Computed values

formula & space group & theory & result \\
\hline
Tl$_{2}$PtSe$_{2}$ (thallium platinum selenide) & Pbam & r2SCAN+rVV10 & volume of the unit cell 257.1 Å³; number of atoms in the cell 10 \\
CuTa2Sb3 & P-4m2 & DFT (PBEsol) & cell volume (Z = 1) 115.5 Å³ \\
ZnAl$_{2}$S$_{4}$ (zinc aluminum sulfide) & Fd-3m & r2SCAN+rVV10 & volume of the conventional unit cell 995.7 Å³; number of formula units Z 8 \\
TiCo2As & Fm-3m & r2SCAN meta-GGA & volume of the conventional unit cell 199.7 Å³; number of atoms in the cell 16 \\